Simulation summary

Task: estimate the r²SCAN result for the strontium nickel palladium arsenide Sr2Ni3PdAs4 (P-4m2, No. 115).
Answer: imaginary part of the dielectric constant due to interband transitions at 3 eV 6.2 and imaginary part of the dielectric constant due to interband transitions at 5 eV 7.0

Q: What does r²SCAN give for NdMgNi4 (F-43m)?
A: The imaginary part of the dielectric constant due to interband transitions at 0.5 eV is 66, the imaginary part of the dielectric constant due to interband transitions at 0.75 eV is 67, the imaginary part of the dielectric constant due to interband transitions at 1 eV is 52, the imaginary part of the dielectric constant due to interband transitions at 1.25 eV is 33, the imaginary part of the dielectric constant due to interband transitions at 1.5 eV is 30 and the imaginary part of the dielectric constant due to interband transitions at 2 eV is 17.

Q: What does r²SCAN+rVV10 give for the barium ruthenium antimonide BaRu2Sb2 (I4/mmm, No. 139)?
A: The imaginary part of the dielectric constant due to interband transitions at 3 eV is 7.7 and the imaginary part of the dielectric constant due to interband transitions at 5 eV is 8.5.

Task: estimate the r²SCAN result for Au6ZnIn (Fmmm).
Answer: imaginary part of the dielectric constant due to interband transitions at 3 eV 6.6 and imaginary part of the dielectric constant due to interband transitions at 5 eV 4.6

Task: estimate the r²SCAN result for HfRh4In3 intermetallic (I4/mmm, No. 139).
Answer: imaginary part of the dielectric constant due to interband transitions at 3 eV 14 and imaginary part of the dielectric constant due to interband transitions at 5 eV 9.8

Q: What does r²SCAN give for Li4Tl3Pb (I4/mmm)?
A: The imaginary part of the dielectric constant due to interband transitions at 3 eV is 0.99 and the imaginary part of the dielectric constant due to interband transitions at 5 eV is 5.0.

Q: What does r²SCAN give for La2Ru2B2C (C2/m)?
A: The imaginary part of the dielectric constant due to interband transitions at 0.5 eV is 33, the imaginary part of the dielectric constant due to interband transitions at 0.75 eV is 23, the imaginary part of the dielectric constant due to interband transitions at 1 eV is 21, the imaginary part of the dielectric constant due to interband transitions at 1.25 eV is 24, the imaginary part of the dielectric constant due to interband transitions at 1.5 eV is 20 and the imaginary part of the dielectric constant due to interband transitions at 2 eV is 14.

Task: estimate the r²SCAN result for the yttrium iridium gold carbide Y2IrAuC (P4/mmm, No. 123).
Answer: imaginary part of the dielectric constant due to interband transitions at 3 eV 11 and imaginary part of the dielectric constant due to interband transitions at 5 eV 6.8

Q: What does r²SCAN give for Sr2Pd4In3Sn (P-4m2)?
A: The imaginary part of the dielectric constant due to interband transitions at 3 eV is 4.9 and the imaginary part of the dielectric constant due to interband transitions at 5 eV is 5.1.

Q: What does r²SCAN give for CaAu4ZnAl2 (R-3m)?
A: The imaginary part of the dielectric constant due to interband transitions at 3 eV is 9.0 and the imaginary part of the dielectric constant due to interband transitions at 5 eV is 4.1.

Q: What does r²SCAN+rVV10 give for the barium gold antimonide BaAuSb3 (P2_1/m, No. 11)?
A: The imaginary part of the dielectric constant due to interband transitions at 3 eV is 15 and the imaginary part of the dielectric constant due to interband transitions at 5 eV is 6.7.

Q: What does r²SCAN give for ZrPdCu intermetallic (I4mm, No. 107)?
A: The imaginary part of the dielectric constant due to interband transitions at 0.5 eV is 0.65, the imaginary part of the dielectric constant due to interband transitions at 0.75 eV is 9.5, the imaginary part of the dielectric constant due to interband transitions at 1 eV is 25, the imaginary part of the dielectric constant due to interband transitions at 1.25 eV is 14, the imaginary part of the dielectric constant due to interband transitions at 1.5 eV is 12 and the imaginary part of the dielectric constant due to interband transitions at 2 eV is 20.